First-principles data

formula & space group & method & remark & result & experiment \\
\hline
tetragonal Mo$_{2}$Co & I4/mcm, no. 140 & PBEsol & - & bulk elastic modulus 285 GPa & - \\
chalcopyrite AgAlS$_{2}$ & - & HSE06 & doubtful: two programs disagree under PBEsol & mean NN distance 2.338 angstrom; unit-cell edge length c 10.38 angstrom & a = 5.695, c = 10.26 Å (chalcopyrite) \\
orthorhombic C$_{4}$H$_{5}$N$_{2}$SCl & Cmcm, no. 63 & r2SCAN+rVV10 & elastically unstable & stiffness coefficient c$_{11}$ 58.4 GPa; stiffness coefficient c$_{12}$ 29.2 GPa; stiffness coefficient c$_{13}$ -1.1 GPa; stiffness coefficient c$_{22}$ 25.2 GPa; stiffness coefficient c$_{23}$ 3.3 GPa; stiffness coefficient c$_{33}$ 23.0 GPa & - \\
orthorhombic CrCo$_{5}$Al$_{6}$ & Cmmm, no. 65 & r²SCAN & - & plasma frequency 3.85 eV; √⟨v_F²⟩ 5.52 ×10⁵ m/s; ρ$_{0λ}$ product 19.5 ×10⁻¹⁶ Ω m²; lowest plasma frequency ω$_{p}$ 3.22 eV; maximum plasma frequency 4.31 eV; resistivity–mean free path product along the best axis 15.6 ×10⁻¹⁶ Ω m² & - \\
monoclinic Y$_{2}$CoNi & P2$_{1}$/m, no. 11 & r²SCAN & - & Y 4d orbital occupancy per atom 2.1; band center ε_4d − E$_{F}$ of occupied Y states -1.83 eV; Co 3d orbital occupancy per atom 7.9; band center ε_3d − E$_{F}$ of occupied Co states -1.88 eV; Ni 3d orbital occupancy per atom 8.9; band center ε_3d − E$_{F}$ of occupied Ni states -1.97 eV & - \\
tetragonal Ni$_{2}$AuGa$_{2}$ & P4/mbm, no. 127 & r²SCAN & - & DOS at E$_{F}$ 0.40 per eV per atom & - \\
post-titanite CaGe$_{2}$O$_{5}$ & - & the study of doping limits (r2SCAN, against HSE06's band edges) & - & n-type pinning energy below the CBM -0.24 eV; E$_{F}$ − E$_{V}$ at the p-type doping limit 1.63 eV & - \\
tetragonal Ca$_{3}$HfRh$_{4}$ & P4/mmm, no. 123 & r²SCAN & - & plasma frequency 4.95 eV; √⟨v_F²⟩ 6.57 ×10⁵ m/s; ρ$_{0λ}$ product 15.0 ×10⁻¹⁶ Ω m²; lowest plasma frequency ω$_{p}$ 4.81 eV; maximum plasma frequency 5.22 eV; resistivity–mean free path product along the best axis 14.7 ×10⁻¹⁶ Ω m² & - \\